Computed values

NaSbBr4 (C2) was studied in r2SCAN+rVV10, where its mdh* equals 7.0 m_e, its hole effective density of states (Nv) at 300 K equals 4.6e+20 per cm³ and its ΔE(VB1–VB2) equals 0.62 eV.

BaSrLaBiO6 (P222) was studied in DFT (r2SCAN), where its ΔE(VB1–VB2) equals 0.00 eV.

Within r2SCAN + SOC, CrPt4CuGa2 (P4/mmm, #123) is found to have a Pt orbital magnetic moment (spin quantization axis along c) of -0.009 μB and a Pt orbital moment for magnetization along the a axis of -0.004 μB.

I-43m Li3NbO4(100) on Pm-3m SrTiO3(100) was studied in r2SCAN+rVV10, where its interface separation energy equals 1.18 J/m^2, its shortest interfacial contact distance equals 1.96 Å and its interfacial dipole shift equals -0.566 eV.

Co4NiPt3 (Immm, #71) was studied in r2SCAN + SOC, where its magnetization due to electron spin equals 1.12 T.

BaTiNb2O8 (P-3m1, #164) ([11-20] axis strained uniaxially by +3%) was studied in DFT (r2SCAN), where its strain energy equals 4.178 meV atom⁻¹ and its σ (uniaxial, tension positive) equals 2.691 GPa.

Within DFT-PBEsol, Ba2IrCoCd4 (Amm2, #38) is found to have a net magnetic moment μ of 0.1 μB per atom.

I41/a CaMoO4(001) on R-3c Ga2O3(01-12) was studied in r2SCAN+rVV10, where its interface separation energy equals 1.58 J/m^2, its shortest interfacial contact distance equals 2.01 Å and its interfacial dipole shift equals -0.75 eV.

Cs2CdCr4O14·2H2O (P-1) was studied in DFT (r2SCAN), where its cell volume per atom equals 16 A^3/atom.

Within r2SCAN+rVV10, wurtz-stannite AgCd2GaSe4 is found to have an energy above the hull (EAH) of 2 meV atom⁻¹, an E_coh per atom of 3.08 eV per atom and a volumetric mass density of 5.64 g/cm³. In experiments on AgCd2GaSe4 (orthorhombic wurtzite superstructure), the density is 5.763 g/cm³ (calculated from lattice parameters).

EuIrGe2 (R-3m, #166) was studied in MACE-MPA-0 (machine-learned potential), where its lowest zone-centre optic mode frequency (negative when imaginary) equals 69.12 cm-1.

Within r2SCAN+rVV10, DyNpPo4 (Imm2, #44) is found to have a Bader volume averaged over Dy sites of 18.6 Å^3, a Bader volume averaged over Np sites of 23.6 Å^3 and a Bader volume averaged over Po sites of 39.5 Å^3.

Within r2SCAN+rVV10, NaCeAgSe3 (P21/m, #11) is found to have a net magnetic moment μ of 0.0 μB per atom.

Within DFT (r2SCAN), Ba2(O2)F2 (C2/m) is found to have a frequency of the most intense IR-active phonon of 188 cm-1, an integrated molar absorption coefficient of the strongest IR band of 406 km/mol, a total infrared absorption intensity of 1454 km/mol and an ωLO,max of 379 cm-1.

Within r2SCAN+U, NaNp2F8 (P-1, #2) is found to have a Np 6d electron count per atom (filled states) of 1.0, a centroid of the occupied Np 6d PDOS (EF = 0) of -6.30 eV, a Np 5f electron count per atom (filled states) of 3.8, a centroid of the occupied Np 5f PDOS (EF = 0) of -1.29 eV, a F 2p electron count per atom (filled states) of 5.5 and a centroid of the occupied F 2p PDOS (EF = 0) of -5.32 eV.

NaPtAlO4 (Imma, #74) was studied in DFT (r2SCAN), where its average electron effective mass equals 1.30 m_e.

Within a dielectric-dependent hybrid + SOC, the interface of β-(InxGa1−x)2O3 (x = 0.25) with β-(InxGa1−x)2O3 (x = 0.125), (001) orientation, at the in-plane lattice constant of β-In0.25Ga1.75O3 (remark: this method failed a lab check: barrier for holes) is found to have a valence band step from β-In0.25Ga1.75O3 to β-In0.5Ga1.5O3 of 0.053 eV.

Within DFT (r2SCAN), CeCrP2N6 (C2/c, #15) is found to have a Cr-site Vzz of -2.48 ×10²¹ V/m², a quadrupole asymmetry parameter for chromium of 0.70, a Cr NQCC (absolute value) of 8.99 MHz, a highest NQR transition frequency for Cr of 4.85 MHz, a P-site Vzz of -3.91 ×10²¹ V/m² and a quadrupole asymmetry parameter for phosphorus of 0.34.

Ni4Ir3 (I4/mmm, #139) was studied in DFT (r2SCAN), where its Bader partial charge averaged over Ni sites equals 0.15 e and its Bader partial charge averaged over Ir sites equals -0.20 e.

ScBi (P63/mmc, #194) was studied in hybrid DFT (HSE06) (remark: doubtful: it includes the strain energy of another functional's geometry), where its ΔHf equals -0.9 eV per atom.

Within DFT (r2SCAN), La2Au3ZnGa4 (P-4m2, #115) is found to have a calculated bandgap of 0.0 eV.

Ti3GaC (Pmmm, #47) was studied in DFT (r2SCAN), where its Bader volume averaged over Ti sites equals 11.8 Å^3, its Bader volume averaged over Ga sites equals 23.4 Å^3 and its Bader volume averaged over C sites equals 13.1 Å^3.

A vacancy on the calcium sublattice (V_Ca) in CaSc2O4 (Cmcm, #63) (in the growth limit that most favours this defect) was studied in r2SCAN with HSE06 band edges, where its E_form at the VBM (q = +4) equals 2.56 eV, its E_form at the VBM (q = +1) equals 2.79 eV, its E_form at the VBM (q = 0) equals 3.65 eV, its E_form at the VBM (q = -1) equals 4.54 eV and its E_form at the VBM (q = -2) equals 5.92 eV.

CaLaPdAu (F-43m, #216) was studied in HSEsol+SOC, where its calculated bandgap equals 0.0 eV.

The 99Ru Mössbauer effect in Nb2Ru3Sn (Cmmm, #65) was studied in DFT (r2SCAN), where its average Mössbauer isomer shift (IS) referenced to ruthenium metal equals -0.26 mm/s.

BaPd4B (P6/mmm, #191) was studied in DFT (r2SCAN), where its unscreened Drude plasma energy equals 3.26 eV, its lowest principal unscreened plasma frequency equals 3.14 eV, its lowest volume plasmon energy Ep equals 20.30 eV, its αs (opaque sample) equals 47 %, its daylight transmission at 10 nm thickness equals 28 % and its width of the energy range where the principal components of Re ε differ in sign equals 0.00 eV.

Within HSE06 with spin-orbit coupling, ZnAlSbTe (R3m, #160) is found to have a calculated bandgap of 0.0 eV.

Within DFT (r2SCAN), Mg4RhCu (P4/mmm, #123) is found to have a plasma energy of 6.03 eV, a root mean square (RMS) electron velocity on the Fermi surface of 9.39 ×10⁵ m/s, a product of resistivity and mean free path of 13.2 ×10⁻¹⁶ Ω m², a lowest plasma frequency ωp of 5.54 eV, a maximum plasma energy ħω_p of 6.27 eV and a resistivity × MFP along the best axis of 12.3 ×10⁻¹⁶ Ω m².

Holes in AuGeAs (C2, #5) was studied in r2SCAN + SOC (remark: The undoped crystal's own electrons and holes change the coefficient by 10 μV/K or more up to 10¹⁹ per cm³ at 600 K and up to 10²⁰ at 900 K, and the second set's often at heavier doping and lower temperature too. Those values hang on the gap, and on giving electrons and holes the same relaxation time. r2SCAN usually makes a gap too narrow. HSE06 gives these bands a gap of 0.46 eV), where its thermoelectric power at 900 K and a carrier density of 1e+18 cm⁻³ equals 22 μV/K, its thermoelectric power at 900 K and a carrier density of 1e+19 cm⁻³ equals 117 μV/K, its thermoelectric power at 900 K and a carrier density of 1e+20 cm⁻³ equals 236 μV/K and its thermoelectric power at 900 K and a carrier density of 1e+21 cm⁻³ equals 113 μV/K.

Within DFT (r2SCAN), Ca3ScPt4 (P4/mmm, #123) is found to have a Sc 3d electron count per atom (filled states) of 1.8, a centroid of the occupied Sc 3d PDOS (EF = 0) of -3.12 eV, a Pt 5d electron count per atom (filled states) of 9.4 and a centroid of the occupied Pt 5d PDOS (EF = 0) of -2.95 eV.

Within r2SCAN+rVV10 shifted to the HSE06 gap, Ba4O3 (P-43m, #215) is found to have a n∞ of 3.95, an ε_inf of 15.6, a n(589 nm) of 0.78, a lowest photon energy with direct absorption coefficient α_dir ≥ 1 μm⁻¹ of 0.72 eV, a calculated absorption onset relative to the band gap of 0.27 eV and a lowest photon energy with direct absorption coefficient α_dir ≥ 10 μm⁻¹ of 0.72 eV.

Interstitial P in Al2AsP (P-4m2) was studied in hybrid DFT (HSE06), where its E(0/1+) - E_VBM equals 1.07 eV, its E_CBM - E(0/1+) equals 0.85 eV, its E(1−/0) - E_VBM equals 1.17 eV and its E_CBM - E(1−/0) equals 0.75 eV.